DFT results

RhYSr2O6 (#14), (10-1) surface plane, outermost layer O, subsurface O and O; DFT-r2SCAN; work function φ: 5.06 eV
HgLa3O2 (#71), (011) surface plane; DFT-r2SCAN; work function φ: 2.80 eV
Pt3Zr2Si4 (#64), (110) surface plane, 7.6-Å-thick slab; DFT-r2SCAN; work function φ: 4.53 eV
Bi3Ba7O2 (#139), (001) surface plane, outermost layer BaBi, subsurface Ba2O; r2SCAN+rVV10; work function φ: 2.74 eV
IrZrSi (#62), (100) surface plane, outermost layer Zr, subsurface Ir; DFT-r2SCAN; work function φ: 2.63 eV
Th3CaN4 (#221), (110) surface plane; r2SCAN+rVV10; work function φ: 2.43 eV
MnPSe4 (#12), sheet, layer number N = 1; DFT-HSE06; work function φ: 5.37 eV
RhZnF6 (#148), (0001) surface plane, outermost layer Zn, subsurface 3 F; DFT-r2SCAN; work function φ: 8.33 eV
UB2 (#191), (10-11) surface plane; DFT-r2SCAN; work function φ: 3.06 eV [lab value: UB2 (P6/mmm): work function 3.3 eV (thermionic emission)]
FeMo8Ta (#83), (101) surface plane; DFT-r2SCAN; work function φ: 3.78 eV
Ir6Mg2B (#225), (111) surface plane; DFT-r2SCAN; work function φ: 4.92 eV
Ti2Bi2Sr2OF2 (#139), (001) surface plane, outermost layer Sr, subsurface 2 F; DFT-r2SCAN; work function φ: 3.29 eV